First-principles data

Cs2CeAg2S4 (C2/m) was studied in r2SCAN+rVV10 shifted to the HSE06 gap, where its refractive index at 589 nm (nearly perpendicular to the ab plane) equals 2.42, its refractive index at 589 nm (along b) equals 2.84 and its refractive index at 589 nm (at 6° from a) equals 3.35.
caesium hexafluorozirconate (Cs2ZrF6) (P-3m1) was studied in r2SCAN shifted to the HSE06 gap, where its refractive index at 589 nm (across c) equals 1.52 and its refractive index at 589 nm (along c) equals 1.51.
marcasite-type ruthenium ditelluride was studied in r2SCAN shifted to the HSE06 gap, where its refractive index at 589 nm (along a) equals 5.14, its refractive index at 589 nm (along b) equals 4.72 and its refractive index at 589 nm (along c) equals 4.47.
Within r2SCAN shifted to the HSE06 gap, Cd2(BO3)F (Pnma) is found to have a refractive index at 589 nm (along a) of 1.80, a refractive index at 589 nm (along b) of 1.74 and a refractive index at 589 nm (along c) of 1.79.
Within r2SCAN+U shifted to the HSE06 gap, KFeSiO4 (P63) is found to have a refractive index at 589 nm (across c) of 1.68 and a refractive index at 589 nm (along c) of 1.69.
Within r2SCAN shifted to the HSE06 gap, calcium pyrotantalate (Ca2Ta2O7) (Cmcm) is found to have a refractive index at 589 nm (along a) of 2.03, a refractive index at 589 nm (along b) of 2.02 and a refractive index at 589 nm (along c) of 2.05.
Within r2SCAN shifted to the HSE06 gap, tin(II) tungstate (SnWO4) (Cmmm) is found to have a refractive index at 589 nm (along a) of 2.23, a refractive index at 589 nm (along b) of 2.45 and a refractive index at 589 nm (along c) of 3.35.
Mg2CrO4 (C2/c) was studied in r2SCAN+U shifted to the HSE06 gap, where its refractive index at 589 nm (nearly perpendicular to the ab plane) equals 1.96, its refractive index at 589 nm (at 5° from a) equals 2.19 and its refractive index at 589 nm (along b) equals 2.40.
Within r2SCAN+rVV10 shifted to the HSE06 gap, SrAl2Te4 (I4/m) is found to have a refractive index at 589 nm (across c) of 2.72 and a refractive index at 589 nm (along c) of 2.96.
Within r2SCAN+rVV10 shifted to the HSE06 gap, C11H17ClPd (P-1) is found to have a refractive index at 589 nm (at 50° from a) of 1.76, a refractive index at 589 nm (at 24° from b) of 1.87 and a refractive index at 589 nm (at 40° from a) of 1.93.
Within r2SCAN+U+rVV10 shifted to the HSE06 gap, K2MoBr4Cl2 (C2/m) is found to have a refractive index at 589 nm (at 38° from c) of 2.21, a refractive index at 589 nm (at 21° from b) of 2.29 and a refractive index at 589 nm (at 5° from a) of 2.63.
NbOCl2 (C2/m) was studied in r2SCAN+rVV10 shifted to the HSE06 gap, where its refractive index at 589 nm (perpendicular to the bc plane) equals 2.13, its refractive index at 589 nm (along b) equals 2.40 and its refractive index at 589 nm (along c) equals 2.82.
Pr2ScRhO6 (P21/c) was studied in r2SCAN shifted to the HSE06 gap, where its refractive index at 589 nm (nearly perpendicular to the ab plane) equals 2.22, its refractive index at 589 nm (at 5° from a) equals 2.25 and its refractive index at 589 nm (along b) equals 2.26.
Bi2(AsO5)(OH) (Cm) was studied in r2SCAN shifted to the HSE06 gap + spin-orbit coupling, where its refractive index at 589 nm (at 53° from c) equals 2.12, its refractive index at 589 nm (at 15° from a) equals 2.29 and its refractive index at 589 nm (along b) equals 2.33.
BaBS3 (P1) was studied in r2SCAN+rVV10 shifted to the HSE06 gap, where its refractive index at 589 nm (at 19° from c) equals 2.08, its refractive index at 589 nm (at 55° from a) equals 2.32 and its refractive index at 589 nm (at 18° from b) equals 2.36.
Within r2SCAN shifted to the HSE06 gap, Mg3Si2As4 (C2/c) is found to have a refractive index at 589 nm (at 22° from a) of 4.04, a refractive index at 589 nm (along b) of 4.40 and a refractive index at 589 nm (at 11° from c) of 4.49.
Within r2SCAN+rVV10 shifted to the HSE06 gap, Tl2DyGaI6 (R3) is found to have a refractive index at 589 nm (across c) of 2.42 and a refractive index at 589 nm (along c) of 2.34.
Within r2SCAN shifted to the HSE06 gap, K2TlPu3O12 (R-3m) is found to have a refractive index at 589 nm (across c) of 2.71 and a refractive index at 589 nm (along c) of 2.24.
CaYbBr4 (C2/m) was studied in r2SCAN+rVV10 shifted to the HSE06 gap, where its refractive index at 589 nm (perpendicular to the bc plane) equals 1.76, its refractive index at 589 nm (along b) equals 1.85 and its refractive index at 589 nm (along c) equals 1.86.
Within r2SCAN shifted to the HSE06 gap, Zn3(PO4)2·H2O (P21/c) is found to have a refractive index at 589 nm (along b) of 1.64, a refractive index at 589 nm (perpendicular to the ab plane) of 1.64 and a refractive index at 589 nm (along a) of 1.65.
Within r2SCAN+rVV10 shifted to the HSE06 gap, Sr6AsP2N (P21/c) is found to have a refractive index at 589 nm (nearly perpendicular to the bc plane) of 3.07, a refractive index at 589 nm (at 3° from c) of 3.27 and a refractive index at 589 nm (along b) of 3.41.
Within r2SCAN+rVV10 shifted to the HSE06 gap, La6Ge3Se14 (P3) is found to have a refractive index at 589 nm (across c) of 3.18 and a refractive index at 589 nm (along c) of 3.24.
Within r2SCAN+rVV10 shifted to the HSE06 gap, C7H7AgO3S (P21/c) is found to have a refractive index at 589 nm (at 28° from c) of 1.66, a refractive index at 589 nm (along b) of 1.84 and a refractive index at 589 nm (at 24° from a) of 1.89.
Within r2SCAN+rVV10 shifted to the HSE06 gap, C24H16F4N2O4 (P-1) is found to have a refractive index at 589 nm (at 40° from c) of 1.49, a refractive index at 589 nm (at 22° from a) of 1.94 and a refractive index at 589 nm (at 31° from b) of 2.04.